DFT results

compound  symmetry  method  mean interband ε2 from 800 to 2500 nm
ZnPd4La2Sb3  P-4m2  DFT (r2SCAN)  28
Ga4IrCa  Pmma  DFT (r2SCAN)  17
Ni2ZnGe2  P-3m1  DFT (r2SCAN)  22
HfZrMo  I4mm  DFT (r2SCAN)  41